Compound & Space group & System & Functional & Remark & Result \\
\hline
magnesium oxide (MgO) & - & sodium substitutional on magnesium & r2SCAN with HSE06 band edges & further charges may be stable & number of unpaired electrons in the 0 charge state 1; number of unpaired electrons in the -1 charge state 0.00 \\
double perovskite calcium magnesium tungstate & - & lanthanum substitutional on calcium & r2SCAN with HSE06 band edges & further charges may be stable & number of unpaired electrons in the +1 charge state 0.00; number of unpaired electrons in the 0 charge state 1 \\
α-Zn2V2O7 & C2/c & Zn vacancy & r2SCAN with HSE06 band edges & - & number of unpaired electrons in the +3 charge state 1; number of unpaired electrons in the +2 charge state 0.00; number of unpaired electrons in the +1 charge state 1; number of unpaired electrons in the 0 charge state 0.00; number of unpaired electrons in the -2 charge state 0.00 \\
Y₃Au₃Bi₄ & I4̄3d, no. 220 & carbon substitutional on bismuth & r2SCAN+rVV10 with HSE06 band edges & - & number of unpaired electrons in the +1 charge state 0.00; number of unpaired electrons in the 0 charge state 1; number of unpaired electrons in the -1 charge state 0.00 \\
ordered Cd₀.₇₅Zn₀.₂₅S & P4̄3m, no. 215 & lithium substitutional on cadmium & r2SCAN with HSE06 band edges & - & number of unpaired electrons in the +1 charge state 0.00; number of unpaired electrons in the 0 charge state 1; number of unpaired electrons in the -1 charge state 0.00 \\
RbAgSe₄ & P2₁2₁2₁, no. 19 & rubidium-site vacancy & r2SCAN+rVV10 with HSE06 band edges & further charges may be stable & number of unpaired electrons in the 0 charge state 1; number of unpaired electrons in the -1 charge state 0.00 \\
WMo₂Te₂Se₄ & P3m1, no. 156 & selenium-site vacancy, on the 1a site, fractional coordinates 0, 0, 0.39 & r2SCAN+rVV10 with HSE06 band edges & - & number of unpaired electrons in the 0 charge state 0.00; number of unpaired electrons in the -1 charge state 1 \\
Rb₂AgNbS₄ & Fddd, no. 70 & rubidium on the silver site & r2SCAN+rVV10 with HSE06 band edges & - & number of unpaired electrons in the +1 charge state 1; number of unpaired electrons in the 0 charge state 0.00 \\
Zr₂Pt₂GaBi & I4̄2d, no. 122 & zirconium-site vacancy & r2SCAN with HSE06 band edges & - & number of unpaired electrons in the 0 charge state 4; number of unpaired electrons in the -2 charge state 2; number of unpaired electrons in the -3 charge state 1; number of unpaired electrons in the -4 charge state 0.00 \\
La₃CuSiS₇ & P6₃, no. 173 & copper on the silicon site & r2SCAN with HSE06 band edges & - & number of unpaired electrons in the 0 charge state 1; number of unpaired electrons in the -1 charge state 2; number of unpaired electrons in the -2 charge state 1; number of unpaired electrons in the -3 charge state 0.00 \\
Hg2(AsO4)F & C2/c & Hg vacancy, site 8f at 0.15 0.39 0.84 & r2SCAN with HSE06 band edges & - & number of unpaired electrons in the +1 charge state 1; number of unpaired electrons in the 0 charge state 0.00; number of unpaired electrons in the -1 charge state 1; number of unpaired electrons in the -2 charge state 0.00 \\
AgAlSiSe4 & I-4 & Ag vacancy & r2SCAN+rVV10 with HSE06 band edges & further charges may be stable & number of unpaired electrons in the 0 charge state 1; number of unpaired electrons in the -1 charge state 0.00 \\
RbGaCr₂O₈ & C2/m, no. 12 & oxygen-site vacancy, on the 8j site with fractional coordinates 0.02, 0.25, 0.33 & r2SCAN with HSE06 band edges & further charges may be stable & number of unpaired electrons in the +2 charge state 0.00; number of unpaired electrons in the +1 charge state 1; number of unpaired electrons in the 0 charge state 0.00 \\
ordered Mg₀.₈Hg₀.₂S & R3m, no. 160 & lithium substitutional on magnesium, on the 3a site, fractional coordinates 0, 0, 0 & r2SCAN with HSE06 band edges & - & number of unpaired electrons in the 0 charge state 1; number of unpaired electrons in the -1 charge state 0.00 \\
BeAl₂SiN₄ & I4̄2m, no. 121 & carbon substitutional on nitrogen & r2SCAN with HSE06 band edges & - & number of unpaired electrons in the +3 charge state 0.00; number of unpaired electrons in the +1 charge state 2; number of unpaired electrons in the 0 charge state 1; number of unpaired electrons in the -1 charge state 0.00 \\
orthorhombic yttrium cobaltite & - & native yttrium interstitial & r2SCAN with HSE06 band edges & further charges may be stable & number of unpaired electrons in the +3 charge state 0.00; number of unpaired electrons in the +2 charge state 1 \\